Calculated properties

With PET-MAD-S 1.6 (machine-learned potential), we obtain for NbReS2Te2 (space group Imm2) a unit cell volume of 556.0 Å³ and a number of atoms in the cell of 24.

Calculations on trigonal Zr2Pb2B (space group P-3m1, No. 164) with DFT (r2SCAN) yield a unit-cell volume (Z = 1) of 111.9 Å³.

Calculations on tetragonal CdHg4SSe4 (space group I-4m2, No. 119) with HISS yield a cell volume V (20 atoms) of 561.0 Å³.

With DFT (r2SCAN), we obtain for Ba2Al6O11 (space group Pnnm) a volume of the conventional unit cell (Z = 4) of 950.8 Å³ and a volume per atom of 12.51 Å³.